Simulation summary

rigid-ion Morse (force field) gives Zr$_{2}$TiSnO$_{8}$ (space group Pmma) a unit cell volume (24 atoms) of 289.4 Å³. r²SCAN gives Cu$_{2}$GaScS$_{4}$ (space group I$\bar{4}$) a unit-cell volume of 316.0 Å³ and a number of atoms in the cell of 16. r²SCAN gives BaCaSn (space group Pnma) a volume of the unit cell of 457.8 Å³ and a number of atoms in the cell of 12. r²SCAN gives Pt$_{6}$GeSi$_{2}$ (space group Cmmm) a conventional cell volume (36 atoms) of 571.3 Å³. r²SCAN gives BeAs$_{2}$ (space group P2$_{1}$/c) a volume of the conventional unit cell (24 atoms) of 463.5 Å³. r²SCAN gives Ti$_{2}$CuAl$_{2}$ (space group R3m) a unit cell volume (hexagonal axes) of 235.9 Å³ and a number of atoms in the cell of 15. r²SCAN predicts that palladium hydride (space group P6$_{3}$/mmc) has a volume of the conventional unit cell of 34.40 Å³ and a number of atoms in the cell of 4. SevenNet-l3i5 (machine-learned potential) gives MoRhCu$_{4}$ (space group F$\bar{4}$3m) a unit cell volume of 299.8 Å³ and a number of formula units Z of 4. PBE+D3(BJ) predicts that AgCuAl3 (space group P3m1) has a unit cell volume (5 atoms) of 79.47 Å³. r2SCAN+U predicts that BaFe2O(BO3)2 (space group R32) has a volume of the unit cell (hexagonal axes, Z = 3) of 585.0 Å³ and a volume per atom of 16.25 Å³. r²SCAN predicts that Sr$_{2}$Mg$_{15}$In$_{2}$ (space group R$\bar{3}$m) has a unit cell volume (hexagonal axes, Z = 3) of 1449 Å³. r²SCAN predicts that Mg$_{3}$Hg$_{3}$Zn$_{2}$S$_{8}$ (space group C2/m) has a volume of the conventional unit cell of 661.7 Å³, a number of formula units Z of 2 and a volume per atom of 20.68 Å³. r²SCAN predicts that Sc$_{3}$NiAl$_{5}$ (space group P$\bar{6}$2m) has a unit cell volume (Z = 1) of 158.0 Å³ and a volume per atom of 17.56 Å³. r²SCAN gives YPdAs (space group P6$_{3}$/mmc) a unit cell volume (6 atoms) of 120.3 Å³. r²SCAN predicts that In$_{6}$GaSn$_{5}$ (space group Immm) has a unit cell volume of 641.5 Å³, a number of formula units Z of 2 and a volume per atom of 26.73 Å³. GGA-PBEsol gives HgCuSTe (space group P3m1) a cell volume V of 98.59 Å³, a number of formula units Z of 1 and a volume per atom of 24.65 Å³. GGA-PBEsol predicts that Au$_{6}$CuIn$_{2}$ (space group P4$_{2}$/mnm) has a unit-cell volume of 309.5 Å³ and a number of formula units Z of 2. r2SCAN+D4 predicts that Ra2P (space group R-3m) has a conventional cell volume (hexagonal axes) of 491.8 Å³ and a number of formula units Z of 3. LDA predicts that ZrTaIr$_{2}$ (space group Pm) has a unit-cell volume (4 atoms) of 66.34 Å³ and a volume per atom of 16.59 Å³. PBEsol+D3 gives Al$_{6}$P$_{3}$As$_{2}$Sb (space group Cm) a unit cell volume (Z = 2) of 539.3 Å³. SevenNet-l3i5 (machine-learned potential) predicts that ZnHfO$_{3}$ (space group R3c) has a cell volume V (hexagonal axes) of 356.6 Å³ and a number of atoms in the cell of 30. r2SCAN+U gives Cr$_{3}$Nb$_{6}$O$_{11}$ (space group P$\bar{3}$m1) a cell volume (20 atoms) of 241.0 Å³. r²SCAN predicts that Pd$_{5}$TlAs (space group P4/mmm) has a cell volume V of 115.6 Å³, a number of atoms in the cell of 7 and a volume per atom of 16.51 Å³. PET-OMat-S (machine-learned potential) predicts that cubic perovskite calcium zirconate has a unit-cell volume (5 atoms) of 70.78 Å³.